Ni2Mn3O8 (R-3m) was studied in r2SCAN+U, where its calculated density equals 5.18 g/cm³ and its E_compound − E_competing phases equals 65 meV atom⁻¹.
Within r2SCAN, PdAl2 (Pnma) is found to have a reflectivity for light of wavelength 450 nm of 59 %, a reflectivity for light of wavelength 550 nm of 58 %, a reflectivity for light of wavelength 633 nm of 56 % and a reflectivity for light of wavelength 650 nm of 56 %.
Sr2Rh2Al (Immm) was studied in r2SCAN, where its 4d-projected local density of states at the Fermi level per eV per strontium atom equals 0.33, its 4d-projected local density of states at the Fermi level per eV per rhodium atom equals 0.36 and its 3p-projected local density of states at the Fermi level per eV per aluminum atom equals 0.42.
a-Se₃₉Ga₂₉As₂₁Ge₁₁ was studied in r2SCAN+rVV10 (remark: a learned potential made the glass; its conductivities tend to be high), where its 300 K min. thermal conductivity (Cahill-Pohl) equals 0.44 W m-1 K-1, its κ_min (Cahill-Pohl, high-T limit) equals 0.45 W m-1 K-1, its longitudinal sound velocity vl equals 3.30 km s⁻¹ and its vT equals 1.87 km s⁻¹.
the Ir/SiGe (001) interface was studied in r2SCAN with HSE06 band edges, where its n-type barrier height equals 0.84 eV and its p-type barrier height equals 0.20 eV.
K2OsF6 (P-3m1) was studied in r2SCAN, where its effective mass of electrons equals 30.00 m₀.
A sulfur-site vacancy in LaInGeS₄ (P2₁) (Wyck. 2a, frac. coords. 0.41 0.52 0.64) was studied in DD-RSH-CAM (remark: further charges may be stable), where its ε(0/2+) − Ev equals 0.59 eV and its Ec − ε(0/2+) equals 1.87 eV.
Sc4ZrP5 (P63/mmc) (spin-orbit: if heavy) was studied in isotropic Eliashberg theory in r2SCAN, where its r2SCAN superconducting transition temperature from isotropic Eliashberg theory including any spin-orbit correction equals 8.0 K.
Within r2SCAN+rVV10, Rb₂FeSe₂ (Ibam) is found to have an electron effective mass for density of states calculations of 6.1 m₀, an effective conduction band density of states (300 K) of 3.8e+20 per cm³, a CB1–CB2 separation within the CBM spin channel of 0.00 eV, an effective hole mass of 31 m₀, a m*_DOS,h of 16 m₀ and a valence-band effective DOS at 300 K of 1.7e+21 per cm³.
BaSr₄Te₅ (I4/mmm) was studied in r2SCAN + spin-orbit coupling, where its intrinsic carrier concentration at 900 K equals 1.3e+15 per cm³.
Pd₂PtAs (Cmcm) was studied in r2SCAN, where its bulk modulus B equals 175 GPa.
CuAgAuZn₂ (Cmcm) was studied in r2SCAN, where its Vzz(Cu) equals 1.98 ×10²¹ V/m², its Cu-site field-gradient asymmetry parameter equals 0.19, its abs(CQ) for Cu equals 10.5 MHz, its highest nuclear quadrupole resonance frequency of copper equals 5.29 MHz, its Vzz(Ag) equals -3.35 ×10²¹ V/m² and its Ag-site field-gradient asymmetry parameter equals 0.25.